Computed values

A Si_Al center in Al2Se3 (aluminum selenide) [Cc] (site 4a: 0 0.08 0) was studied in r2SCAN+rVV10 with HSE06 band edges, where its full width at half maximum of the emission band at 300 K for hole capture at charge -1 equals 0.54 eV.